Computed values

ε-Au3In, -0.75% biaxial strain parallel to (001)
functional: HSE06 hybrid DFT
DOS near E_F (about ±0.2 eV): 0.259 states/eV per atom
total energy per atom referenced to zero strain: 1.226 meV per atom
half-trace of the in-plane stress tensor (compression negative): -1.286 GPa

P63/mmc TiSe(10-10) on Fm-3m Ac(110)
functional: r²SCAN+rVV10
work of separation per unit area: 1.28 J m-2
minimum interfacial distance: 3.01 angstrom
Φ(TiSe) − Φ(Ac): 1.14 eV

Lu2Ta2O7 [Fd-3m]
functional: r2SCAN meta-GGA
absorption cross section per unit volume of a small sphere in water from 400 to 700 nm: 10 μm²/μm³
absorption cross section per unit volume of a small sphere in water from 700 to 1350 nm: 14 μm²/μm³

MgLaCu2 [P63/mmc]
functional: HSE06 hybrid DFT
calculated E_g: 0.00 eV

CuAu2Ga2 [Cmc21]
functional: r2SCAN meta-GGA
average volume per atom: 16.1 Å³ per atom

Hf8Fe2Pt [C2/m]
functional: r2SCAN meta-GGA
average volume per atom: 19.4 Å³ per atom

BeZnPb2As4 [I-42m]
functional: MS0
DOS near E_F (about ±0.2 eV): 0.053 states/eV per atom

HgCdTeSe [Pmm2, no. 25]
functional: r²SCAN+rVV10
E_f: -0.39 eV/atom